SnVS$_{3}$ [Pnma, no. 62] was studied in r2SCAN+rVV10, where its elastic constant C$_{11}$ equals 55.2 GPa, its elastic constant C$_{12}$ equals 24.5 GPa, its elastic constant C$_{13}$ equals 28.9 GPa, its elastic constant C$_{22}$ equals 114 GPa, its elastic constant C$_{23}$ equals 21.1 GPa and its elastic constant C$_{33}$ equals 58.0 GPa. MgHg5S6 [C222] was studied in PET-MAD-S 1.6 (machine-learned potential), where its bulk modulus equals 55 GPa. Mg$_{2}$SnSiAs$_{4}$(001) surface [I-4, no. 82] (terminated by a half layer of As over MgSi, from the bulk band edges) was studied in r2SCAN+rVV10, where its surface electron affinity equals 4.03 eV. RbGaF$_{3}$ [Fm-3m, no. 225] was studied in DFT-r2SCAN, where its volume equals 16.7 Å^3/atom. Within DFT-HSE06, C$_{22}$H$_{24}$N$_{2}$O$_{6}$S [P1, no. 1] is found to have a calculated E$_{g}$ (direct) of 3.34 eV and a calculated E$_{g}$^SOC of 3.32 eV. A (100) film of HfZrTa2Si2 (about 8 Å thick, with Mo for the outermost Ta) was studied in DFT-PBEsol, where its net magnetization equals 0.12 μB/atom. Within HSE06+SOC, free holes in GeNb$_{2}$O$_{6}$ [C2/c, no. 15] is found to have a Seebeck coefficient at 900 K and a carrier concentration of 1e+18 cm⁻³ of 732 μV K⁻¹, a Seebeck coefficient at 900 K and a carrier concentration of 1e+19 cm⁻³ of 533 μV K⁻¹, a Seebeck coefficient at 900 K and a carrier concentration of 1e+20 cm⁻³ of 336 μV K⁻¹ and a Seebeck coefficient at 900 K and a carrier concentration of 1e+21 cm⁻³ of 143 μV K⁻¹. A pair made of a Ga atom occupying an Al lattice site and a missing O atom in theta-aluminium oxide was studied in PBE0, where its (0/−1) acceptor level above the valence band equals 6.72 eV and its (−1/−2) double acceptor level above the valence band equals 6.79 eV.